Simulation summary

Sc₃Pd₂Zn₃ (No. 189)
functional: HSE12s
unit-cell volume: 148.0 Å³
number of atoms in the cell: 8

Ba2HfTiO6 (P4mm)
functional: r²SCAN
unit-cell volume: 138.0 Å³
number of formula units Z: 1

Pt₂Te₃S (No. 164)
functional: r2SCAN+D3(BJ)
unit-cell volume (12 atoms): 284.3 Å³

MoCo₂Pt (No. 123)
functional: r2SCAN-L
remark: doubtful
unit-cell volume: 51.77 Å³
number of formula units Z: 1
volume per atom: 12.94 Å³

Al
functional: r²SCAN
unit-cell volume (4 atoms): 63.72 Å³

CoRu3Si8 (Pm-3m)
functional: PET-OMat-S (machine-learned potential)
unit-cell volume (12 atoms): 176.5 Å³

LaZrPd₂Sb₂ (No. 164)
functional: MACE-MPA-0 (machine-learned potential)
unit-cell volume (Z = 1): 136.4 Å³

LiSc₂Zn₄Al (No. 123)
functional: PBEsol
unit-cell volume: 126.4 Å³
number of atoms in the cell: 8

delta′-NbN (No. 194)
functional: optPBE-vdW
unit-cell volume (Z = 2): 43.32 Å³
volume per atom: 10.83 Å³

CsTh2AsP2 (P-3m1)
functional: r2SCAN+rVV10
unit-cell volume (Z = 1): 187.9 Å³

Fe₃Ir₂PdNi₆ (No. 25)
functional: SevenNet-l3i5 (machine-learned potential)
unit-cell volume: 146.3 Å³
number of formula units Z: 1

MnRh₅In₄ (No. 123)
functional: PET-OMat-S (machine-learned potential)
unit-cell volume: 163.9 Å³
number of formula units Z: 1